According to r2SCAN, Al4NP3 in Amm2 has a volume of the conventional unit cell (Z = 2) of 280.6 Å³. At the PET-OMat-S (machine-learned potential) level, HfIr2In in P4/mmm shows a volume of the conventional unit cell of 68.84 Å³ and a number of formula units Z of 1.